Calculated properties

When BiTeSe<sub>4</sub> in P2/m, no. 10 is calculated with r²SCAN+D3, the E<sub>exf</sub> per unit area is 23.9 meV Å⁻² and the exfoliation energy excluding the vdW contribution is 7.34 meV Å⁻².
We ran r²SCAN+rVV10 on Sb<sub>2</sub>SiTe<sub>4</sub> in R-3m, no. 166 and found that its E<sub>exf</sub> per unit area is 20.2 meV Å⁻².
We ran optB86b-vdW on Sn2O3 in R-3 and found that its E<sub>exf</sub> per unit area is 15.3 meV Å⁻².
When C<sub>7</sub>H<sub>4</sub>AgNO<sub>2</sub>S<sub>2</sub> in P2<sub>1</sub>/c, no. 14 is calculated with r²SCAN+rVV10, the E<sub>exf</sub> per unit area is 13.3 meV Å⁻², the E<sub>exfol</sub>/atom is 13 meV/atom, the IE (monolayer) is 4.75 eV and the depth of the monolayer conduction band minimum below the vacuum level is 2.92 eV.